Simulation summary

We ran r2SCAN on AcBa2BiO6 in I4/m and found that its total spin moment is 0.00 μB/formula unit.
When Cu2FePt in Pmm2 is calculated with r2SCAN, the total magnetic moment per formula unit is 0.00 μB.
We ran r2SCAN on Au2NbOs2Ti2 in I4/mmm and found that its net magnetic moment is 0.00 μB per formula unit.
We ran r2SCAN on Ag2NiZr in Pmmm and found that its total spin moment per formula unit is 0.00 μB.
When MnO8RuSr4 in Cmmm is calculated with r2SCAN+U (remark: the magnetic order is undecided), the magnetic moment is 0.00 μB/formula unit.
We ran r2SCAN on Ir2NbNi in P4/mmm and found that its magnetic moment per formula unit is 0.70 μB.
We ran r2SCAN on CuMn3Te3Br in P63/mmc and found that its total magnetic moment is 0.00 μB per formula unit.
We ran r2SCAN on In9KNi2 in P6/mmm and found that its magnetic moment is 0.00 μB per formula unit.
We ran r2SCAN+rVV10 on CdI2O2Pb2 in C2/m and found that its total spin moment is 0.00 μB per formula unit.
When CoLi2O4Sn in P2/m is calculated with r2SCAN+U, the total spin moment is 0.00 μB per formula unit.
We ran r2SCAN+rVV10 on BIN2Sr2 in P63/mmc and found that its total magnetic moment per formula unit is 0.00 μB.
We ran TPSS on GaMnPd2 in Fm-3m (remark: another spin order may be lower) and found that its net magnetic moment is 4.14 μB/formula unit.
We ran r2SCAN on Co4Be3As in Im-3m and found that its total magnetic moment is 0.00 μB per formula unit.
We ran PBE on Li2Fe3TeO8 in P63mc (remark: another spin order may be lower) and found that its magnetic moment is 13.13 μB per formula unit.
When Bi3O14V5 in Cm is calculated with PBE+U (remark: another spin order may be lower), the net magnetic moment is 2.00 μB per formula unit.
When Ti3MnFe2 in P4/mmm is calculated with PBEsol, the net moment per formula unit is 0.37 μB.